Simulation summary

1. Sr6CaHf(BO3)6 [R-3], Be on B's site: HSE transition level above valence band (+1/-1) 1.50 eV, transition level below conduction band (+1/-1) 4.96 eV
2. Au6Cu5Ge [Cmmm, No. 65]: r²SCAN unscreened plasma energy of free electrons 6.58 eV, least unscreened plasma energy over polarisations 6.29 eV, plasmonic quality −ε1/ε2 at 633 nm 1.3, sunlight absorbed by an opaque piece 24 %, daylight through a 10 nm film 36 %, width of hyperbolic range 0.00 eV
3. BeZn4S5 [I-4m2, No. 119], F on the S site (FS), multiplicity 2, Wyckoff letter c, fractional position 0, 0.5, 0.25: r2SCAN with HSE06 band edges transition level above valence band (+1/-1) 2.49 eV, transition level below conduction band (+1/-1) 1.27 eV
4. ScZrMnSi2 [C2/m]: r²SCAN states at the Fermi level 0.38 per eV per atom
5. CuY3GeSe7 [P63, No. 173], calculated at 300 K: r²SCAN lattice thermal conductivity (a) 1.3 W/(m K), lattice thermal conductivity (b) 1.3 W/(m K), lattice thermal conductivity (c) 1.4 W/(m K)
6. NiSrOS [P4/nmm, No. 129]: r²SCAN field gradient Vzz (S) 7.79 ×10²¹ V/m², field gradient's asymmetry (S) 0.01, quadrupole coupling size (S) 13.1 MHz, highest NQR line (S) 6.53 MHz
7. PtPd2LaSi [I4mm, No. 107]: r²SCAN states at the Fermi level per eV per atom of its element (La 5d) 0.61, states at the Fermi level per eV per atom of its element (La 4f) 0.090, states at the Fermi level per eV per atom of its element (Pd 4d) 0.28, states at the Fermi level per eV per atom of its element (Pt 5d) 0.24, states at the Fermi level per eV per atom of its element (Si 3p) 0.55
8. InAs(110)/KMnF3(110), lattice match 2: r2SCAN+rVV10 with HSE06 band edges valence offset (film less substrate) 2.45 eV, conduction offset (film less substrate) -2.34 eV
9. zinc-blende CdTe [F-43m]: r²SCAN electronic permittivity by r2SCAN 7.42; vs measured: electronic permittivity = 7.18 (zincblende)
10. CrTiZrC [P-6m2, No. 187]: SevenNet-l3i5 (machine-learned potential) (remark: doubtful: it relaxed to a cell whose proportions differ from the given one's by over 8%) energy of formation -0.21 eV/atom
11. TiCu4Te4 [I-42m, No. 121], +1.5% strain along [110], no Poisson relaxation: HISS+SOC calculated smallest direct gap 1.881 eV
12. gadolinium pyrosilicate [C2/m, No. 12]: GGA-PBEsol shear modulus (Hill average) 52.46 GPa, Young's modulus (Hill average) 139.6 GPa, largest spin moment on one atom 6.860 μB, Poisson's ratio (Hill average) 0.331, longitudinal speed of sound in a polycrystal 6.161 km/s, transverse speed of sound in a polycrystal 3.100 km/s
13. Al6C3N2 [R-3m, No. 166], calculated at 300 K: r²SCAN median free path (heat carriers) 47 nm, median speed (heat carriers) 5.2 km/s, median lifetime (heat carriers) 9.5 ps
14. spinel cadmium aluminate: HSE calculated band gap 4.52 eV
15. Pd4CoBa [P-6m2, No. 187], (21-31) face: GGA-PBEsol surface energy 1.35 J/m2
16. strontium magnesium niobate [P-3m1, No. 164]: HSE electronic permittivity 4.04, refractive index 2.01, birefringence 0.031, reflectance below the gap 0.112, electronic polarisability 23.1 Å³ per formula unit
17. ZrSc2B6 [P6/mmm, No. 191]: r²SCAN field gradient Vzz (Sc) 1.26 ×10²¹ V/m², field gradient's asymmetry (Sc) 0.00, quadrupole coupling size (Sc) 6.68 MHz, highest NQR line (Sc) 1.43 MHz, field gradient Vzz (Zr) 3.64 ×10²¹ V/m², field gradient's asymmetry (Zr) 0.00
18. Bi4Se3S3 [Pmc21, No. 26]: r2SCAN with spin–orbit coupling valence spin splitting 19 meV, conduction spin splitting 27 meV
19. Al12Pd7 [P3m1, No. 156]: r²SCAN density 5.68 g/cm³, energy above competing phases 45 meV/atom, cohesive energy 4.48 eV/atom, states at Fermi level 0.27 per eV per atom
20. AlAgSeS [Cc, No. 9]: LAK energy of formation -0.87 eV/atom
21. LaBa2SbO6 [R-3, No. 148], calculated at 300 K: r²SCAN median free path (heat carriers) 1.6 nm, median speed (heat carriers) 1.8 km/s, median lifetime (heat carriers) 0.92 ps
22. Sr2SnO4 [Cmce]: r2SCAN shifted to the HSE06 gap refractive index at 589 nm (along a) 1.87, refractive index at 589 nm (along b) 1.90, refractive index at 589 nm (along c) 1.89
23. ZrScC [P21/c, No. 14]: r²SCAN states at the Fermi level per eV per atom of its element (Sc 3d) 0.78, states at the Fermi level per eV per atom of its element (Zr 4d) 1.01, states at the Fermi level per eV per atom of its element (C 2p) 0.090
24. LaOs2B2 [Fddd]: r²SCAN field gradient Vzz (La) 4.71 ×10²¹ V/m², quadrupole coupling size (La) 23.5 MHz, highest NQR line (La) 5.01 MHz, field gradient Vzz (B) -1.23 ×10²¹ V/m², field gradient's asymmetry (B) 0.78